Compound; Space group; Method; Ea for Na diffusion (2% Na-site vacancies, DFT-corrected MLIP-MD) [eV]
tetragonal sodium tetrahydroborate; P42/nmc, #137; PET-MAD corrected by r2SCAN, by classical dynamics; 0.49